Simulation summary

TiZrSr2O6 [P4/mmm, no. 123] by DFT (r2SCAN) => volume of the conventional unit cell (10 atoms) 131.9 Å³
SrBa2S3 [P-3m1, no. 164] by DFT (LDA) => volume of the conventional unit cell 175.9 Å³, number of atoms in the cell 6, volume per atom 29.32 Å³